{"formula": "orthorhombic TaI2Cl2", "sg": "Immm", "case": "bromine substitutional on chlorine, assuming phase equilibrium with the bulk decomposition products", "xc": "r²SCAN+rVV10 with HSE06 band edges", "remark": "further charges may be stable", "formation energy ΔEf with the Fermi level at the center of the bandgap [eV]": 0.01}
{"formula": "orthorhombic Cd4Te3Se", "sg": "Pmm2", "case": "lithium substitutional on cadmium, 1b (0 0.5 0.04), allowed μi giving the lowest defect E_form", "xc": "r²SCAN+rVV10 with HSE06 band edges", "remark": "further charges may be stable", "formation energy ΔEf with the Fermi level at the center of the bandgap [eV]": 0.29}
{"formula": "orthorhombic MgSe2O5 (magnesium diselenite)", "sg": "Pbcn", "case": "copper substitutional on magnesium, in the growth regime where the defect forms most readily", "xc": "r²SCAN with HSE06 band edges", "remark": "further charges may be stable", "formation energy ΔEf with the Fermi level at the center of the bandgap [eV]": 0.40}
{"formula": "hexagonal Y3CuGeSe7", "sg": "P6_3", "case": "yttrium on the germanium site, in the growth regime where the defect forms most readily", "xc": "r²SCAN with HSE06 band edges", "remark": "further charges may be stable", "formation energy ΔEf with the Fermi level at the center of the bandgap [eV]": 2.11}
{"formula": "Ca3BN3", "sg": "P4/mmm", "case": "N on B's site, in the growth that favours it most", "xc": "r²SCAN with HSE06 band edges", "remark": "further charges may be stable", "formation energy ΔEf with the Fermi level at the center of the bandgap [eV]": 1.73}
{"formula": "tetragonal Ag2InBS4", "sg": "I-4", "case": "tin substitutional on indium, in the growth regime where the defect forms most readily", "xc": "r²SCAN with HSE06 band edges", "remark": "further charges may be stable", "formation energy ΔEf with the Fermi level at the center of the bandgap [eV]": 0.55}
{"formula": "triclinic Ba3Si2B6O16", "sg": "P-1", "case": "silicon on the boron site, 2i site, fractional coordinates 0.32, 0.76, 0.3, growth regime where this defect forms most readily", "xc": "r²SCAN with HSE06 band edges", "formation energy ΔEf with the Fermi level at the center of the bandgap [eV]": 0.34}
{"formula": "orthorhombic Ag2SnTeS2", "sg": "Imm2", "case": "fluorine substitutional on sulfur, in the growth regime where the defect forms most readily", "xc": "r²SCAN+rVV10 with HSE06 band edges", "remark": "further charges may be stable", "formation energy ΔEf with the Fermi level at the center of the bandgap [eV]": 1.06}
{"formula": "cubic Tb3Cu3Sb4", "sg": "I-43d", "case": "zirconium substitutional on terbium, in the growth regime where the defect forms most readily", "xc": "r²SCAN with HSE06 band edges", "remark": "further charges may be stable", "formation energy ΔEf with the Fermi level at the center of the bandgap [eV]": 0.47}
{"formula": "CuPt-ordered In2AsP", "case": "vacant arsenic site, in the growth regime where the defect forms most readily", "xc": "r²SCAN+rVV10 with HSE06 band edges", "formation energy ΔEf with the Fermi level at the center of the bandgap [eV]": 1.89}
{"formula": "monoclinic LaTa3O9", "sg": "C2/m", "case": "zirconium substitutional on lanthanum, in the growth regime where the defect forms most readily", "xc": "r²SCAN with HSE06 band edges", "remark": "further charges may be stable", "formation energy ΔEf with the Fermi level at the center of the bandgap [eV]": 0.11}
{"formula": "MgZnSe2", "sg": "P-4m2", "case": "interstitial Mg, in the growth that favours it most", "xc": "r²SCAN+rVV10 with HSE06 band edges", "remark": "further charges may be stable", "formation energy ΔEf with the Fermi level at the center of the bandgap [eV]": 1.29}